At the HSE06+SOC level, holes in the valence band of Li₃Ba₂TaN₄ (space group C2/c) shows a thermoelectric power (TEP) at 900 K with doping of 1e+18 per cubic centimetre of 818 μV K⁻¹, a thermoelectric power (TEP) at 900 K with doping of 1e+19 per cubic centimetre of 620 μV K⁻¹, a thermoelectric power (TEP) at 900 K with doping of 1e+20 per cubic centimetre of 421 μV K⁻¹ and a thermoelectric power (TEP) at 900 K with doping of 1e+21 per cubic centimetre of 222 μV K⁻¹.

According to r2SCAN+SOC, electron transport in lead diselenide (space group Pa3̄) (remark: The undoped crystal's own electrons and holes change the coefficient by 10 μV/K or more up to 10¹⁹ per cm³ at 600 K and up to 10²⁰ at 900 K, and the second set's often at heavier doping and lower temperature too. Those values, of which some even have their sign reversed, hang on the gap, and on giving electrons and holes the same relaxation time. r2SCAN usually makes a gap too narrow. HSE06 gives these bands a gap of 0.32 eV) has a thermoelectric power (TEP) at 900 K with doping of 1e+18 per cubic centimetre of 119 μV K⁻¹, a thermoelectric power (TEP) at 900 K with doping of 1e+19 per cubic centimetre of 68 μV K⁻¹, a thermoelectric power (TEP) at 900 K with doping of 1e+20 per cubic centimetre of -231 μV K⁻¹ and a thermoelectric power (TEP) at 900 K with doping of 1e+21 per cubic centimetre of -161 μV K⁻¹.